First-principles data

Calculations on IrAg2Zn8 [Immm] with r2SCAN yield a heat of formation of -0.1 eV per atom.
Calculations on O4 Si1 Sr2 [P2₁/m, no. 11] with rigid-ion Morse (force field) (remark: without LO-TO splitting) yield a maximum zone-center phonon frequency (no LO-TO splitting) of 882 cm⁻¹.
Calculations on Ag1 Ba2 Zn3 [Cm, no. 8] with r2SCAN yield a density of states at the Fermi level of 0.76 per eV per atom.
With r2SCAN, we obtain for Cu5 Ge2 Mg1 [P4/mmm, no. 123] a Fermi-level DOS projected onto Cu 3d orbitals (per eV per Cu atom) of 0.076, a Fermi-level DOS projected onto Ge 4s orbitals (per eV per Ge atom) of 0.052 and a Fermi-level DOS projected onto Ge 4p orbitals (per eV per Ge atom) of 0.38.
With r2SCAN+rVV10, we obtain for MgZnNiPtS4 [P4/nmm] a ρ of 6.07 g/cm³, a signed distance to the hull of all other phases (positive above) of 171 meV per atom, a cohesive energy of 4.11 eV per atom and a Fermi-level density of states of 0.22 per eV per atom.
With r2SCAN0, we obtain for perovskite KZnF₃ a calculated energy gap of 7.7 eV.
Calculations on O11 Sr1 Ta4 [P6₃22, no. 182] with HSE06 yield a calculated maximum gap around the Fermi energy of 5.054 eV and a calculated electronic gap between occupied and empty levels of 5.054 eV.
Calculations on Na2NiSnO4 [P2/c] (start: r²SCAN) with spin-polarised G0W0@r2SCAN (with r2SCAN+U's spin-orbit coupling added) yield an Eg (r²SCAN+G₀W₀+SOC) of 3.50 eV, a splitting between majority- and minority-spin CBMs in r²SCAN-based G0W0 with spin-orbit interaction of 0.00 eV and a r2SCAN+G0W0+SOC separation between the conduction band edge and the lowest unoccupied d state of 1.57 eV.
With r2SCAN + SOC, we obtain for low-temperature argyrodite Cu₈GeS₆ a valence-band spin splitting of 7 meV, a valence-band spin-splitting coefficient α of 0.19 eV Å and a conduction-band spin splitting Δc of 0.00 meV.
Calculations on Ag2 Hg1 S2 Sn1 Te2 [Fmm2, no. 42] with HSE06 + SOC yield a 300 K intrinsic carrier concentration of 1.3e+16 cm⁻³, a 600 K intrinsic carrier concentration of 8.6e+17 cm⁻³ and a 900 K intrinsic carrier concentration of 4.7e+18 cm⁻³.
Calculations on arsenopyrite-type RhSb₂ (T/K = 600) with r2SCAN yield a frequency below which phonons contribute 50% of κL in 100 nm grains of 73 cm⁻¹ and a frequency below which phonons contribute 90% of κL in 100 nm grains of 151 cm⁻¹.
With MS1, we obtain for Cr6 P1 Sn1 [Pm-3, no. 200] a heat of formation of 0.2 eV per atom.
Calculations on B1 Cr1 Ni1 [C2/m, no. 12] with r2SCAN yield an abs. cross section per particle volume (small sphere in water, 400–700 nm) of 12 μm²/μm³ and an abs. cross section per particle volume (small sphere in water, 700–1350 nm) of 3.3 μm²/μm³.
With r2SCAN+rVV10, we obtain for Cl5 H1 Np1 [C2/c, no. 15] an in-plane hole effective mass of 3.1 m₀, a hole density-of-states effective mass of 3.8 m₀, an effective DOS Nv (T = 300 K) of 1.9e+20 cm⁻³, a ΔE to next VB (same spin) of 0.05 eV and an absolute energy difference between the majority- and minority-spin VBMs of 1.13 eV.
With HSE12s, we obtain for ordered In₀.₅Ga₀.₅As₀.₂₅Sb₀.₇₅ [R-3m, no. 166] (constrained to the In₂Ga₂PSb₃ lattice) (remark: doubtful) a DOS near EF (about ±0.2 eV) of 0.415 states/eV per atom.
Calculations on Br8 Co2 K1 Pd1 [P-1, no. 2] with HSE06 yield a highest Co on-site moment magnitude within atom-centered spheres of 2.56 μB and a highest Pd on-site moment magnitude within atom-centered spheres of 0.48 μB.